DFT results

Ni4Ti3 (I4/mmm) by DFT (PBEsol) -> cell volume V 176.9 Å³, number of formula units Z 2, volume per atom 12.64 Å³
sulvanite-type copper niobium sulfide by r2SCAN meta-GGA -> cell volume V (Z = 1) 164.6 Å³